First-principles data

[AM05] trigonal SrCaNI (space group P-3m1): unit cell volume = 195.4 Å³, number of atoms in the cell = 8
[SevenNet-0 (machine-learned potential)] hexagonal titanium carbide TiC (space group P63/mmc): unit cell volume (Z = 2) = 49.02 Å³
[r2SCAN+U] orthorhombic copper manganese oxide Cu2MnO4 (space group Fddd): cell volume (Z = 8) = 627.8 Å³
[PBEsol] cubic Nb-Ni-Pt compound Nb6NiPt (space group Pm-3): cell volume V (Z = 1) = 131.6 Å³
[BEEF-vdW] rhombohedral cesium hafnium telluride CsHfTe2 (space group R3m): unit cell volume (hexagonal axes, 12 atoms) = 423.3 Å³
[r2SCAN] triclinic Au-In-Ga compound Au2InGa3 (space group P-1): unit-cell volume = 232.8 Å³, number of formula units Z = 2
[SevenNet-l3i5 (machine-learned potential)] tetragonal Li4IClBr2 (space group I-4): volume of the conventional unit cell (16 atoms) = 421.1 Å³, volume per atom = 26.32 Å³
[r2SCAN] rhombohedral strontium gold phosphide Sr2AuP (space group R3m): conventional cell volume (hexagonal axes) = 382.3 Å³, number of formula units Z = 3
[PBEsol] monoclinic manganese tantalum oxide MnTa2O6 (space group C2/m): cell volume V (18 atoms) = 224.6 Å³
[PBE+U] triclinic cobalt iron vanadium oxide CoFe2VO6 (space group P-1): unit cell volume = 203.8 Å³, number of formula units Z = 2
[r2SCAN+rVV10] ZnInNS (space group P3m1): cell volume = 69.04 Å³, number of formula units Z = 1
[MACE-MPA-0 (machine-learned potential)] orthorhombic lanthanum platinum silicide LaPt4Si (space group Cmmm): unit-cell volume = 219.8 Å³, number of formula units Z = 2
[PBEsol] TiTaCSi (space group R3m): cell volume (hexagonal axes) = 159.3 Å³, number of formula units Z = 3, volume per atom = 13.28 Å³
[r2SCAN] orthorhombic platinum gold molybdenum oxide PtAu2MoO6 (space group Cmmm): unit cell volume (20 atoms) = 249.2 Å³, volume per atom = 12.46 Å³
[r2SCAN] orthorhombic Ta-Pt compound TaPt2 (space group Cmcm): unit cell volume (12 atoms) = 193.4 Å³
[PBEsol] YMnSi (space group P4/nmm): unit cell volume = 106.4 Å³, number of atoms in the cell = 6, volume per atom = 17.74 Å³
[r2SCAN] YSc2Ni3 (space group P4/mmm): volume of the conventional unit cell = 100.2 Å³, number of atoms in the cell = 6
[r2SCAN] tetragonal nickel zinc germanide NiZnGe (space group P4/nmm): conventional cell volume = 84.30 Å³, number of atoms in the cell = 6
[PET-MAD-S 1.6 (machine-learned potential)] Pd6AuAg (space group P4/mmm): unit cell volume (Z = 1) = 124.6 Å³
[WC] SrAl2Te4 (space group I422): cell volume (Z = 2) = 451.9 Å³
[GAM] double perovskite Sr2AlTaO6 (space group Fm-3m): conventional cell volume (Z = 4) = 488.2 Å³
[SevenNet-l3i5 (machine-learned potential)] orthorhombic V-Rh compound VRh (space group Pmma): cell volume = 55.06 Å³, number of atoms in the cell = 4
[EDIP (force field)] cubic Si (space group Ia-3): unit cell volume = 299.3 Å³, number of atoms in the cell = 16
[PBE+D3(BJ)] HfSSe (space group P63mc) (remark: doubtful): volume of the conventional unit cell (Z = 2) = 139.3 Å³